Computed values

Crystal, Symmetry, Theory, Volume of the conventional unit cell [Å³], Number of formula units Z, Volume per atom [Å³]
NiSi, Immm, PBEsol, 97.59, 4, 12.20